r²SCAN gives Ca2Pd4SnSb3 in P-4m2 a calcium 3d density of states at the Fermi energy per eV per calcium atom of 0.34, a palladium 4d density of states at the Fermi energy per eV per palladium atom of 0.33, a tin 5s density of states at the Fermi energy per eV per tin atom of 0.16, a tin 5p density of states at the Fermi energy per eV per tin atom of 0.41, an antimony 5s density of states at the Fermi energy per eV per antimony atom of 0.060 and an antimony 5p density of states at the Fermi energy per eV per antimony atom of 0.59.
r²SCAN predicts that Ti3CoPd2 in P4/mmm has a titanium 3d density of states at the Fermi energy per eV per titanium atom of 1.12, a cobalt 3d density of states at the Fermi energy per eV per cobalt atom of 0.26 and a palladium 4d density of states at the Fermi energy per eV per palladium atom of 0.31.
r²SCAN gives Zr5Ir6In in Immm a zirconium 4d density of states at the Fermi energy per eV per zirconium atom of 0.82, an iridium 5d density of states at the Fermi energy per eV per iridium atom of 0.33, an indium 5s density of states at the Fermi energy per eV per indium atom of 0.062 and an indium 5p density of states at the Fermi energy per eV per indium atom of 0.47.
r²SCAN gives Ti4Ni3Rh in R-3m a titanium 3d density of states at the Fermi energy per eV per titanium atom of 1.26, a nickel 3d density of states at the Fermi energy per eV per nickel atom of 0.75 and a rhodium 4d density of states at the Fermi energy per eV per rhodium atom of 0.26.
r²SCAN gives LaFe3Al9 in C2/m a lanthanum 5d density of states at the Fermi energy per eV per lanthanum atom of 0.46, a lanthanum 4f density of states at the Fermi energy per eV per lanthanum atom of 0.086, an iron 3d density of states at the Fermi energy per eV per iron atom of 0.66 and an aluminum 3p density of states at the Fermi energy per eV per aluminum atom of 0.16.
r²SCAN gives Y2Cu2Se in R-3m an yttrium 4d density of states at the Fermi energy per eV per yttrium atom of 0.86, a copper 3d density of states at the Fermi energy per eV per copper atom of 0.10 and a selenium 4p density of states at the Fermi energy per eV per selenium atom of 0.078.
r²SCAN gives La3Cu2Zn2Si4 in Immm a lanthanum 5d density of states at the Fermi energy per eV per lanthanum atom of 0.75, a lanthanum 4f density of states at the Fermi energy per eV per lanthanum atom of 0.075, a copper 3d density of states at the Fermi energy per eV per copper atom of 0.11, a zinc 3d density of states at the Fermi energy per eV per zinc atom of 0.017 and a silicon 3p density of states at the Fermi energy per eV per silicon atom of 0.23.
r²SCAN predicts that Pd12Au3Al in P4/mmm has a palladium 4d density of states at the Fermi energy per eV per palladium atom of 1.17, a gold 5d density of states at the Fermi energy per eV per gold atom of 0.17 and an aluminum 3p density of states at the Fermi energy per eV per aluminum atom of 0.19.
r²SCAN predicts that Ta2NiP in P2_1/m has a tantalum 5d density of states at the Fermi energy per eV per tantalum atom of 0.54, a nickel 3d density of states at the Fermi energy per eV per nickel atom of 0.48 and a phosphorus 3p density of states at the Fermi energy per eV per phosphorus atom of 0.058.
r²SCAN predicts that IrGaSn in I4/mmm has an iridium 5d density of states at the Fermi energy per eV per iridium atom of 0.43, a gallium 4s density of states at the Fermi energy per eV per gallium atom of 0.068, a gallium 4p density of states at the Fermi energy per eV per gallium atom of 0.18, a tin 5s density of states at the Fermi energy per eV per tin atom of 0.15 and a tin 5p density of states at the Fermi energy per eV per tin atom of 0.15.
r²SCAN gives Sc2Pt3Sn in P-3m1 a scandium 3d density of states at the Fermi energy per eV per scandium atom of 0.46, a platinum 5d density of states at the Fermi energy per eV per platinum atom of 0.29, a tin 5s density of states at the Fermi energy per eV per tin atom of 0.081 and a tin 5p density of states at the Fermi energy per eV per tin atom of 0.45.
r²SCAN gives V4WMo4 in I4/mmm a vanadium 3d density of states at the Fermi energy per eV per vanadium atom of 0.68, a tungsten 5d density of states at the Fermi energy per eV per tungsten atom of 0.52 and a molybdenum 4d density of states at the Fermi energy per eV per molybdenum atom of 0.41.
r²SCAN gives NiTiS2 in Pnma a nickel 3d density of states at the Fermi energy per eV per nickel atom of 0.032, a titanium 3d density of states at the Fermi energy per eV per titanium atom of 0.091 and a sulfur 3p density of states at the Fermi energy per eV per sulfur atom of 0.009.
r²SCAN gives ScCu5In7 in Imm2 a scandium 3d density of states at the Fermi energy per eV per scandium atom of 0.76, a copper 3d density of states at the Fermi energy per eV per copper atom of 0.061, an indium 5s density of states at the Fermi energy per eV per indium atom of 0.066 and an indium 5p density of states at the Fermi energy per eV per indium atom of 0.21.
r2SCAN+rVV10 gives Sc3HfSb4 in Cmmm a scandium 3d density of states at the Fermi energy per eV per scandium atom of 0.39, a hafnium 5d density of states at the Fermi energy per eV per hafnium atom of 0.62, an antimony 5s density of states at the Fermi energy per eV per antimony atom of 0.003 and an antimony 5p density of states at the Fermi energy per eV per antimony atom of 0.084.
r²SCAN gives LaY3Ni2 in C2/m a lanthanum 5d density of states at the Fermi energy per eV per lanthanum atom of 0.97, a lanthanum 4f density of states at the Fermi energy per eV per lanthanum atom of 0.083, an yttrium 4d density of states at the Fermi energy per eV per yttrium atom of 0.96 and a nickel 3d density of states at the Fermi energy per eV per nickel atom of 0.34.
r²SCAN gives La4AgSn8 in Pmm2 a lanthanum 5d density of states at the Fermi energy per eV per lanthanum atom of 0.59, a lanthanum 4f density of states at the Fermi energy per eV per lanthanum atom of 0.067, a silver 4d density of states at the Fermi energy per eV per silver atom of 0.093, a tin 5s density of states at the Fermi energy per eV per tin atom of 0.029 and a tin 5p density of states at the Fermi energy per eV per tin atom of 0.31.
r²SCAN predicts that Y2MnIr2 in Immm has an yttrium 4d density of states at the Fermi energy per eV per yttrium atom of 0.65, a manganese 3d density of states at the Fermi energy per eV per manganese atom of 0.41 and an iridium 5d density of states at the Fermi energy per eV per iridium atom of 0.37.
r²SCAN gives Ti3NbZn4 in Pmmm a titanium 3d density of states at the Fermi energy per eV per titanium atom of 0.84, a niobium 4d density of states at the Fermi energy per eV per niobium atom of 0.78 and a zinc 3d density of states at the Fermi energy per eV per zinc atom of 0.011.
r²SCAN gives MgRhGe in I4/mmm a rhodium 4d density of states at the Fermi energy per eV per rhodium atom of 0.18, a germanium 4s density of states at the Fermi energy per eV per germanium atom of 0.019 and a germanium 4p density of states at the Fermi energy per eV per germanium atom of 0.36.
r2SCAN+rVV10 gives Sr8RhCu2 in C2/m a strontium 4d density of states at the Fermi energy per eV per strontium atom of 0.54, a rhodium 4d density of states at the Fermi energy per eV per rhodium atom of 0.096 and a copper 3d density of states at the Fermi energy per eV per copper atom of 0.036.
r²SCAN predicts that MnFe2CuN in P4/mmm has a manganese 3d density of states at the Fermi energy per eV per manganese atom of 0.27, an iron 3d density of states at the Fermi energy per eV per iron atom of 0.59, a copper 3d density of states at the Fermi energy per eV per copper atom of 0.091 and a nitrogen 2p density of states at the Fermi energy per eV per nitrogen atom of 0.11.
r²SCAN predicts that Sc2MnNi9 in P4/mmm has a scandium 3d density of states at the Fermi energy per eV per scandium atom of 0.18, a manganese 3d density of states at the Fermi energy per eV per manganese atom of 0.26 and a nickel 3d density of states at the Fermi energy per eV per nickel atom of 0.59.
r²SCAN predicts that TiNiPdZn in I-4m2 has a titanium 3d density of states at the Fermi energy per eV per titanium atom of 0.53, a nickel 3d density of states at the Fermi energy per eV per nickel atom of 0.23, a palladium 4d density of states at the Fermi energy per eV per palladium atom of 0.10 and a zinc 3d density of states at the Fermi energy per eV per zinc atom of 0.004.
r²SCAN predicts that IrPt4 in I4/m has an iridium 5d density of states at the Fermi energy per eV per iridium atom of 2.11 and a platinum 5d density of states at the Fermi energy per eV per platinum atom of 1.24.
r²SCAN predicts that Ba2Sn7 in R-3m has a barium 5d density of states at the Fermi energy per eV per barium atom of 0.51, a tin 5s density of states at the Fermi energy per eV per tin atom of 0.11 and a tin 5p density of states at the Fermi energy per eV per tin atom of 0.45.
r²SCAN predicts that Zr2NiAu3Al2 in P3m1 has a zirconium 4d density of states at the Fermi energy per eV per zirconium atom of 0.81, a nickel 3d density of states at the Fermi energy per eV per nickel atom of 0.54, a gold 5d density of states at the Fermi energy per eV per gold atom of 0.12 and an aluminum 3p density of states at the Fermi energy per eV per aluminum atom of 0.34.
r²SCAN gives Sc3PbC in Pm-3m a scandium 3d density of states at the Fermi energy per eV per scandium atom of 0.80, a lead 6s density of states at the Fermi energy per eV per lead atom of 0.001, a lead 6p density of states at the Fermi energy per eV per lead atom of 0.009 and a carbon 2p density of states at the Fermi energy per eV per carbon atom of 0.035.
r2SCAN+rVV10 gives Y8Pt3AsTe4 in R-3m an yttrium 4d density of states at the Fermi energy per eV per yttrium atom of 1.06, a platinum 5d density of states at the Fermi energy per eV per platinum atom of 0.12, an arsenic 4s density of states at the Fermi energy per eV per arsenic atom of 0.005, an arsenic 4p density of states at the Fermi energy per eV per arsenic atom of 0.15, a tellurium 5s density of states at the Fermi energy per eV per tellurium atom of 0.013 and a tellurium 5p density of states at the Fermi energy per eV per tellurium atom of 0.13.
r²SCAN gives ThRuGa2 in P2_1/m a thorium 6d density of states at the Fermi energy per eV per thorium atom of 0.43, a thorium 5f density of states at the Fermi energy per eV per thorium atom of 0.17, a ruthenium 4d density of states at the Fermi energy per eV per ruthenium atom of 0.42, a gallium 4s density of states at the Fermi energy per eV per gallium atom of 0.053 and a gallium 4p density of states at the Fermi energy per eV per gallium atom of 0.19.
r²SCAN predicts that SrGa2Si2 in P-3m1 has a strontium 4d density of states at the Fermi energy per eV per strontium atom of 0.13, a gallium 4s density of states at the Fermi energy per eV per gallium atom of 0.063, a gallium 4p density of states at the Fermi energy per eV per gallium atom of 0.064 and a silicon 3p density of states at the Fermi energy per eV per silicon atom of 0.17.
r²SCAN predicts that CaMg2Ni in Cmcm has a calcium 3d density of states at the Fermi energy per eV per calcium atom of 0.62 and a nickel 3d density of states at the Fermi energy per eV per nickel atom of 0.49.